Calculated properties

Y2CrTcSi2C (Cm) was studied in DFT-r2SCAN, where its total magnetic moment per atom equals 0.00 μB/atom.